Simulation summary

| Compound | Symmetry | Case | observed | Functional | Remark | Result |
|---|---|---|---|---|---|---|
| AgMg2AlTe4 | I-42m | at 300 K | - | r²SCAN+rVV10 | - | cutoff frequency for 50% of the phonon heat transport in 100 nm grains 36 cm^-1; cutoff frequency for 90% of the phonon heat transport in 100 nm grains 89 cm^-1 |
| KAlP2O7 | P21/c | - | density 2.927 g/cm³ (monoclinic, calculated from X-ray cell) | r2SCAN | - | distance to the convex hull 0.0 meV/atom; E_coh 5.55 eV/atom; density ρ 2.91 g/cm^3 |
| BeZnSn2As4 (beryllium zinc tin arsenide) | I-42m, No. 121 | - | - | HSE06 with spin–orbit coupling | - | S (undoped, 600 K) -328 μV K⁻¹; S (undoped, 900 K) -248 μV K⁻¹ |
| Ca2.5Sr1.5IrO6 | R-3c | random alloy | - | r2SCAN | - | average Ca–O nearest-neighbor distance 2.50 Å; average Sr–O nearest-neighbor distance 2.59 Å |
| Ag2N11H3 | P2_1/c, No. 14 | - | - | r²SCAN shifted to the HSE06 gap | - | static refractive index n(0) 1.74; electronic contribution to the dielectric constant 3.04; index of refraction n for 589 nm light 1.77; Δn (long-wavelength limit) 0.137; Δn(589 nm) 0.145; Abbe value 40 |
| La-Co-Ni compound La4Co3Ni | Pmm2, No. 25 | - | - | r2SCAN | - | heat of formation -0.02 eV/atom |
| CrAcO4F | C2/m, No. 12 | - | - | r²SCAN shifted to the HSE06 gap | - | direct-transition absorption onset at α = 1 × 10⁴ cm⁻¹ 4.26 eV; computed excess of the optical onset over the energy gap 0.18 eV; direct-transition absorption onset at α = 10 × 10⁴ cm⁻¹ 4.39 eV; absorption coefficient at 589 nm from direct transitions 0.00 per μm; ideal solar cell efficiency for a 0.5 μm thick absorber with direct absorption only 0.0 % |
| Ba-In compound BaIn2 | Imma, No. 74 | n-type conduction | - | r²SCAN with spin–orbit coupling | The undoped crystal's own electrons and holes change the coefficient by 10 μV/K or more up to 10²⁰ per cm³ at 300 K, up to 10²¹ at 600 K and up to 10²¹ at 900 K, and the second set's often at heavier doping and lower temperature too. Those values, of which some even have their sign reversed, hang on the overlap, and on giving electrons and holes the same relaxation time. r2SCAN can close a real gap. HSE06 gives these bands no gap | S at carrier concentration 1e+18 cm⁻³ and T = 300 K 1 μV K⁻¹; S at carrier concentration 1e+19 cm⁻³ and T = 300 K 1 μV K⁻¹; S at carrier concentration 1e+20 cm⁻³ and T = 300 K 1 μV K⁻¹; S at carrier concentration 1e+21 cm⁻³ and T = 300 K -3 μV K⁻¹ |
| Ba-Rh compound BaRh3 | R-3m, No. 166 | - | - | r2SCAN | - | ρλ figure of merit along the worst transport axis 32.3 ×10⁻¹⁶ Ω m² |
| Cu3V4O12 (copper vanadium oxide) | Im-3, No. 204 | - | - | r2SCAN | - | computed E_gap 0.00 eV |
| Rb3NdTm2Se6 (rubidium neodymium thulium selenide) | C2/m, No. 12 | - | - | r²SCAN+rVV10 | 4f levels left out | computed E_gap 2.23 eV |
| Nb-Ni-Au compound NbNiAu | P-6m2, No. 187 | - | - | r2SCAN | - | L* 83; color coordinate a* 0.00; CIELAB b* -5; chroma C* 5 |
| Sc2Y2CSb2 | I4/mmm, No. 139 | Bi(Sb) defect, on 1 of 10 sublattice sites | - | HSE06 | - | electronic DOS in a window of about ±0.4 eV centered on the Fermi energy 0.618 states/eV per atom |
| SrNi2Rh3 | P6/mmm | (10-11) surface, ending in half a plane of Ni over Rh | - | r2SCAN | - | work function Φ 4.22 eV |
| Ga6AsSb5 | P3m1 | - | - | HSE06 | doubtful: it includes the strain energy of another functional's geometry | heat of formation -0.27 eV/atom |
| La3Ni2Si4 | C2/m | - | - | r2SCAN | - | mean imaginary dielectric constant ε₂ due to interband transitions at wavelengths of 800 to 2500 nm 32 |
| LuZnPO | R-3m | at 600 K | - | r2SCAN | - | frequency ω at which the normalized cumulative κ_L reaches 50% 51 cm^-1; frequency ω at which the normalized cumulative κ_L reaches 90% 123 cm^-1 |
| GaAlSb2 (gallium aluminum antimonide) | P-4m2, No. 115 | - | - | r²SCAN with spin–orbit coupling | The undoped crystal's own electrons and holes change the coefficient by 10 μV/K or more up to 10¹⁸ per cm³ at 600 K and up to 10¹⁹ at 900 K, and the second set's often at heavier doping and lower temperature too. Those values hang on the gap, and on giving electrons and holes the same relaxation time. r2SCAN usually makes a gap too narrow. HSE06 gives these bands a gap of 0.86 eV | intrinsic a-axis thermopower at 300 K -407 μV K⁻¹; intrinsic a-axis thermopower at 600 K -224 μV K⁻¹; intrinsic a-axis thermopower at 900 K -167 μV K⁻¹; undoped c-axis Seebeck coefficient at 300 K -427 μV K⁻¹; undoped c-axis Seebeck coefficient at 600 K -214 μV K⁻¹; undoped c-axis Seebeck coefficient at 900 K -142 μV K⁻¹ |
| B-Ta2O5 | C2/c | holes | - | HSE06 with spin–orbit coupling | - | peak τ-scaled power factor σS²/τ at 300 K 9.0 ×10¹⁰ W/(m K² s); peak τ-scaled power factor σS²/τ at 600 K 18 ×10¹⁰ W/(m K² s); peak τ-scaled power factor σS²/τ at 900 K 26 ×10¹⁰ W/(m K² s) |
| Li2SnSe3 (lithium tin selenide) | Cc, No. 9 | - | - | r²SCAN+rVV10 | - | elastic constant C46 -1.1 GPa |
| As2SO6 | P2_12_12, No. 18 | - | - | r²SCAN+rVV10 and r²SCAN | - | Fröhlich polaron coupling constant for holes 4.48; hole polaron stabilization energy 262 meV; m* (hole polaron) 5.9 m_0; average LO phonon energy 55 meV |
| Ba3GeS5 | Pnma, No. 62 | - | - | PBE | - | heat of formation -1.62 eV/atom |
| C10H10Br2HgN6O2 | P-1 | - | - | r²SCAN+rVV10 | - | number of 2p electrons per nitrogen atom in filled states 3.6; occupied N 2p band centre relative to the VBM -4.76 eV; number of 1s electrons per hydrogen atom in filled states 0.6; occupied H 1s band centre relative to the VBM -6.75 eV; number of 4p electrons per bromine atom in filled states 5.5; occupied Br 4p band centre relative to the VBM -1.61 eV |
| CdBH5 | C2/c, No. 15 | (001) in-plane biaxial strain of -1% | - | DD-PBE0 | - | computed direct band gap 4.337 eV |
| SiTe | Cmc2_1, No. 36 | - | - | r²SCAN and r²SCAN+rVV10 | - | index of refraction for a-polarized light 3.458; refractive index for polarisation parallel to the b-axis 2.995; n_c 3.333 |
| Ba2Ge2Bi | Cmmm, No. 65 | - | - | r²SCAN+rVV10 | - | mean Bader effective charge Q_B of Ba 1.22 e; mean Bader effective charge Q_B of Ge -0.75 e; mean Bader effective charge Q_B of Bi -0.93 e |
| Pt-Cu-Zn compound PtCu3Zn | C2/m, No. 12 | (001)-oriented surface, 16.5 Å thick | - | HSE06 | - | computed E_gap 0.00 eV |
| Zr-Pd-Bi compound Zr2Pd9Bi | P4/mmm, No. 123 | - | - | r2SCAN | - | g(E_F) 0.32 per eV per atom |
| NiSb(0001)/CaH2(001) interface | - | - | - | r²SCAN+rVV10 with HSE06 band edges | this method failed a lab check: a barrier's change between two metals on one substrate | n-type Schottky barrier 1.45 eV; p-type Schottky barrier 2.68 eV |
| YCoBN | P4/nmm | - | - | MACE-MPA-0 (machine-learned potential) | - | bulk elastic modulus 192 GPa |
| Li2ScGaSe4 (lithium scandium gallium selenide) | I-4, No. 82 | - | - | r²SCAN+D3(BJ)-ATM | doubtful | hole conductivity effective mass (directional harmonic mean) 1.405 m_0 |
| Al2BeSiN4 | I-42m, No. 121 | - | - | derived from diffusion Monte Carlo on cohesion (with LDA's fixed nodes) and from the RPA on formation and cohesion (on r²SCAN's orbitals) | - | RPA underestimation of the cohesive energy 0.23 eV/atom |